Simulation summary

- Al2 Ba3 F12 (No. 58), at 300 K: r²SCAN lattice thermal conductivity (a) 0.83 W/(m K), lattice thermal conductivity (b) 0.82 W/(m K), lattice thermal conductivity (c) 1.2 W/(m K)
- Ga1 Li1 S2 (No. 33), at 600 K: r²SCAN lattice thermal conductivity 5.2 W/(m K), isotopically pure lattice thermal conductivity 5.2 W/(m K), lattice thermal conductivity in 100 nm grains 3.4 W/(m K), lattice thermal diffusivity 2.6 mm²/s, isochoric heat capacity 1.99 MJ/(m³ K), heat capacity weighted anharmonic linewidth percent of frequency 2.6